triclinic CsLiN2H4S2O6 in P-1
functional: DFT-r2SCAN
position of the strongest infrared absorption band: 1192 cm^-1
IR intensity of the most intense mode: 1011 km/mol
sum of IR intensities: 7358 km/mol
wavenumber of the highest-lying longitudinal polar phonon: 3483 cm^-1

tetragonal iron trigallide in P42/mnm
functional: DFT-r2SCAN
position of the strongest infrared absorption band: 309 cm^-1
IR intensity of the most intense mode: 850 km/mol
sum of IR intensities: 3567 km/mol
wavenumber of the highest-lying longitudinal polar phonon: 380 cm^-1

Ba2NiF6 in I4/mmm
functional: r2SCAN+U and HSE06
position of the strongest infrared absorption band: 210 cm^-1
IR intensity of the most intense mode: 758 km/mol
sum of IR intensities: 2014 km/mol
wavenumber of the highest-lying longitudinal polar phonon: 521 cm^-1

SrBOF3 in P21/c
functional: DFT-r2SCAN
position of the strongest infrared absorption band: 1111 cm^-1
IR intensity of the most intense mode: 781 km/mol
sum of IR intensities: 2876 km/mol
wavenumber of the highest-lying longitudinal polar phonon: 1268 cm^-1

monoclinic calcium orthotellurate in P21/c
functional: DFT-r2SCAN
position of the strongest infrared absorption band: 413 cm^-1
IR intensity of the most intense mode: 866 km/mol
sum of IR intensities: 6750 km/mol
wavenumber of the highest-lying longitudinal polar phonon: 747 cm^-1

orthorhombic Y3RuO7 in C2221
functional: r2SCAN and HSE06
position of the strongest infrared absorption band: 395 cm^-1
IR intensity of the most intense mode: 1976 km/mol
sum of IR intensities: 13939 km/mol
wavenumber of the highest-lying longitudinal polar phonon: 779 cm^-1

orthorhombic CsMnCl3·2H2O in Pcca
functional: r2SCAN+U and HSE06
position of the strongest infrared absorption band: 3505 cm^-1
IR intensity of the most intense mode: 1949 km/mol
sum of IR intensities: 6966 km/mol
wavenumber of the highest-lying longitudinal polar phonon: 3558 cm^-1

AgCoRhF6 in P312
functional: r2SCAN+U and HSE06
position of the strongest infrared absorption band: 482 cm^-1
IR intensity of the most intense mode: 743 km/mol
sum of IR intensities: 1805 km/mol
wavenumber of the highest-lying longitudinal polar phonon: 557 cm^-1

trigonal BaMg5As4 in P-3m1
functional: DFT-r2SCAN
position of the strongest infrared absorption band: 254 cm^-1
IR intensity of the most intense mode: 1595 km/mol
sum of IR intensities: 4043 km/mol
wavenumber of the highest-lying longitudinal polar phonon: 303 cm^-1

orthorhombic DyCuS2 in Pnma
functional: DFT-r2SCAN
position of the strongest infrared absorption band: 194 cm^-1
IR intensity of the most intense mode: 525 km/mol
sum of IR intensities: 1471 km/mol
wavenumber of the highest-lying longitudinal polar phonon: 369 cm^-1

orthorhombic indium(III) arsenate in Cmcm
functional: DFT-r2SCAN
position of the strongest infrared absorption band: 725 cm^-1
IR intensity of the most intense mode: 924 km/mol
sum of IR intensities: 3591 km/mol
wavenumber of the highest-lying longitudinal polar phonon: 940 cm^-1

triclinic Cu2InAlSe3S in P1
functional: DFT-r2SCAN
position of the strongest infrared absorption band: 403 cm^-1
IR intensity of the most intense mode: 440 km/mol
sum of IR intensities: 1744 km/mol
wavenumber of the highest-lying longitudinal polar phonon: 423 cm^-1

triclinic Na2CoSi4O10 in P-1
functional: r2SCAN+U and HSE06
position of the strongest infrared absorption band: 955 cm^-1
IR intensity of the most intense mode: 1581 km/mol
sum of IR intensities: 10762 km/mol
wavenumber of the highest-lying longitudinal polar phonon: 1186 cm^-1

orthorhombic Ag2NiAlF7 in Imma
functional: r2SCAN+U and HSE06
position of the strongest infrared absorption band: 544 cm^-1
IR intensity of the most intense mode: 462 km/mol
sum of IR intensities: 2815 km/mol
wavenumber of the highest-lying longitudinal polar phonon: 682 cm^-1

Ag2MgGeO4 in I-4
functional: DFT-r2SCAN
position of the strongest infrared absorption band: 475 cm^-1
IR intensity of the most intense mode: 1141 km/mol
sum of IR intensities: 3879 km/mol
wavenumber of the highest-lying longitudinal polar phonon: 786 cm^-1

orthorhombic diantimony tetroxide in Pna21
functional: DFT-r2SCAN
position of the strongest infrared absorption band: 338 cm^-1
IR intensity of the most intense mode: 424 km/mol
sum of IR intensities: 2920 km/mol
wavenumber of the highest-lying longitudinal polar phonon: 814 cm^-1

monoclinic Cu2MgSiTe3S in Cm
functional: r2SCAN+rVV10 and r2SCAN
position of the strongest infrared absorption band: 434 cm^-1
IR intensity of the most intense mode: 507 km/mol
sum of IR intensities: 1856 km/mol
wavenumber of the highest-lying longitudinal polar phonon: 452 cm^-1

CsNdS2 in P63/mmc
functional: r2SCAN+rVV10 and r2SCAN
position of the strongest infrared absorption band: 167 cm^-1
IR intensity of the most intense mode: 1213 km/mol
sum of IR intensities: 1549 km/mol
wavenumber of the highest-lying longitudinal polar phonon: 283 cm^-1

BeS in P63mc
functional: DFT-r2SCAN
position of the strongest infrared absorption band: 564 cm^-1
IR intensity of the most intense mode: 762 km/mol
sum of IR intensities: 1151 km/mol
wavenumber of the highest-lying longitudinal polar phonon: 673 cm^-1

YInO3 in Pnma
functional: DFT-r2SCAN
position of the strongest infrared absorption band: 375 cm^-1
IR intensity of the most intense mode: 659 km/mol
sum of IR intensities: 3912 km/mol
wavenumber of the highest-lying longitudinal polar phonon: 663 cm^-1

monoclinic HfVSi2O7 in C2
functional: r2SCAN+U and HSE06
position of the strongest infrared absorption band: 902 cm^-1
IR intensity of the most intense mode: 2150 km/mol
sum of IR intensities: 9531 km/mol
wavenumber of the highest-lying longitudinal polar phonon: 1252 cm^-1

alpha-calcium chromite
functional: r2SCAN+U and HSE06
position of the strongest infrared absorption band: 471 cm^-1
IR intensity of the most intense mode: 1578 km/mol
sum of IR intensities: 4806 km/mol
wavenumber of the highest-lying longitudinal polar phonon: 717 cm^-1

trigonal MgZnSnF6 in P312
functional: DFT-r2SCAN
position of the strongest infrared absorption band: 364 cm^-1
IR intensity of the most intense mode: 571 km/mol
sum of IR intensities: 2988 km/mol
wavenumber of the highest-lying longitudinal polar phonon: 515 cm^-1

rhombohedral Mg3Ni3PtO8 in R-3m
functional: r2SCAN+U and HSE06
position of the strongest infrared absorption band: 405 cm^-1
IR intensity of the most intense mode: 3206 km/mol
sum of IR intensities: 7582 km/mol
wavenumber of the highest-lying longitudinal polar phonon: 668 cm^-1

ScNbO4 in C2/c
functional: DFT-r2SCAN
position of the strongest infrared absorption band: 564 cm^-1
IR intensity of the most intense mode: 1388 km/mol
sum of IR intensities: 7981 km/mol
wavenumber of the highest-lying longitudinal polar phonon: 851 cm^-1

monoclinic CaNi(SO4)2 in C2/m
functional: r2SCAN+U and HSE06
position of the strongest infrared absorption band: 1025 cm^-1
IR intensity of the most intense mode: 2296 km/mol
sum of IR intensities: 7752 km/mol
wavenumber of the highest-lying longitudinal polar phonon: 1284 cm^-1

triclinic Fe3(O2)4(PO4)2 in P-1
functional: r2SCAN+U+rVV10 and HSE06
position of the strongest infrared absorption band: 1092 cm^-1
IR intensity of the most intense mode: 2151 km/mol
sum of IR intensities: 9259 km/mol
wavenumber of the highest-lying longitudinal polar phonon: 1601 cm^-1

tetragonal Al2GeTe4 in I-4
functional: r2SCAN+rVV10 and r2SCAN
position of the strongest infrared absorption band: 316 cm^-1
IR intensity of the most intense mode: 572 km/mol
sum of IR intensities: 1892 km/mol
wavenumber of the highest-lying longitudinal polar phonon: 329 cm^-1

monoclinic calcium pyroborate in P21/c
functional: DFT-r2SCAN
position of the strongest infrared absorption band: 1144 cm^-1
IR intensity of the most intense mode: 1490 km/mol
sum of IR intensities: 6944 km/mol
wavenumber of the highest-lying longitudinal polar phonon: 1503 cm^-1

monoclinic Ba2Cu2O3 in C2/m
functional: DFT-r2SCAN
position of the strongest infrared absorption band: 640 cm^-1
IR intensity of the most intense mode: 813 km/mol
sum of IR intensities: 2744 km/mol
wavenumber of the highest-lying longitudinal polar phonon: 802 cm^-1

KNaPrNbO5 in P4/nmm
functional: DFT-r2SCAN
position of the strongest infrared absorption band: 364 cm^-1
IR intensity of the most intense mode: 1797 km/mol
sum of IR intensities: 5983 km/mol
wavenumber of the highest-lying longitudinal polar phonon: 853 cm^-1

ScZrMoO6 in P42nm
functional: r2SCAN+U and HSE06
position of the strongest infrared absorption band: 462 cm^-1
IR intensity of the most intense mode: 3460 km/mol
sum of IR intensities: 15908 km/mol
wavenumber of the highest-lying longitudinal polar phonon: 808 cm^-1